Simulation summary

Compound & Symmetry & Case & Theory & Remark & Result \\
\hline
Ta2PdS6 & C2/m & - & r2SCAN+rVV10 & - & depth of the highest occupied state below the vacuum level in an isolated layer 5.69 eV; vacuum level offset ΔE_vac between the two sides of an isolated layer 0.00 eV; calculated bandgap difference ΔEg (isolated layer minus bulk crystal) 0.00 eV; 2D magnetization M2D of a freestanding layer 0 μB per nm²; E_exf 22.4 meV/Å^2 \\
beta-NaFeO2-type zinc germanium nitride & - & germanium vacancy & r2SCAN with HSE06 band edges & further charges may be stable & (4+/3+) defect level above the top of the valence band 0.43 eV; (4+/3+) defect level below the bottom of the conduction band 2.82 eV; (3+/2+) defect level above the top of the valence band 0.57 eV; (3+/2+) defect level below the bottom of the conduction band 2.68 eV; (2+/+) defect level above the top of the valence band 1.23 eV; (2+/+) defect level below the bottom of the conduction band 2.02 eV \\
MnLa2O2Se2 & #36 & - & DFT-r2SCAN & - & lattice vibrational free energy at 50 K 37 meV per atom; lattice vibrational free energy at 100 K 33 meV per atom; lattice vibrational free energy at 200 K 14 meV per atom; lattice vibrational free energy at 298 K -15 meV per atom; lattice vibrational free energy at 600 K -144 meV per atom; lattice vibrational free energy at 1000 K -375 meV per atom \\
VO(PO4) & P4/n & interstitial O & r2SCAN+rVV10 with HSE06 band edges & further charges may be stable & zero-phonon line for electron capture in charge state +2 1.67 eV; reorganisation energy λ for electron capture by a centre of charge +2 0.24 eV; mean phonon energy ħω for electron capture at q = +2 119 meV; classical barrier for nonradiative electron capture in the +2 charge state 2.12 eV; peak photon energy emitted if electron capture by the +2 charge state is radiative 1.43 eV; PL band width W(300 K) for electron capture by the +2 state 0.40 eV \\
cubic AlAs(110) covered by cubic SrO(100), fit 2 & - & - & r2SCAN+rVV10 & - & work of separation W_sep 0.705 J m⁻²; shortest film–substrate distance 1.76 angstrom; interfacial dipole energy -2.23 eV \\
orthorhombic FeSi2(201) contacted by rhombohedral PtCoO2(0001) & - & - & r2SCAN+rVV10 with HSE06 band edges & this method failed a lab check: a barrier's change between two metals on one substrate & Ec − EF at the interface 1.09 eV; EF − Ev at the interface 0.53 eV \\
InAuZr6 & #200 & - & PBEsol+SOC & - & electron-phonon coupling strength 0.40; share of the total EPC constant due to the three lowest-frequency phonon branches 13 %; superconducting transition temperature 0.31 K; Tc^aniso 0.32 K; McMillan superconducting critical temperature 0.35 K; superconducting transition temperature from the Allen–Dynes formula 0.36 K \\
Mg3Sn3Se2Te4 & C2/m & +3% uniaxial strain along [001], other dimensions held & DFT-r2SCAN & - & calculated energy band gap 0.28 eV \\
PbLi2P2O7 & #155 & - & DFT-r2SCAN & - & electron effective mass in the ab plane 2.2 mₑ; c-axis electron effective mass 1.0 mₑ \\
In6Se7 & P21/m & interstitial H, in the growth that favours it most & r2SCAN+rVV10 with HSE06 band edges & further charges may be stable & formation energy ΔEf with the Fermi level at the center of the bandgap 1.41 eV \\
CuTi11P8 & #55 & - & DFT-r2SCAN & - & mean Bader effective charge QB of Ti 1.34 e; mean Bader effective charge QB of Cu -0.46 e; mean Bader effective charge QB of P -1.78 e \\
In2CdPt9 & #164 & - & DFT (LDA) & - & mean density of states in a window of roughly ±0.4 eV centred on EF 0.726 states/eV per atom; mixing enthalpy with respect to Pm-3m Pt3In and Pm-3m Pt3Cd 0.077 meV per atom \\